Sb$_2$S$_2$Te (I4/mmm, #139) was studied in DFT-PBEsol, where its unit cell volume equals 245.9 Å³ and its number of formula units Z equals 2.
Within WC, HfNiP (P-6m2) is found to have a volume of the unit cell of 42.48 Å³, a number of atoms in the cell of 3 and a volume per atom of 14.16 Å³.
CoNiFe (Imm2, #44) was studied in DFT-HSE06, where its cell volume (Z = 2) equals 71.51 Å³.
Within SOGGA, CoSi (cobalt monosilicide) (Pnma, #62) is found to have a volume of the conventional unit cell of 89.12 Å³ and a number of atoms in the cell of 8.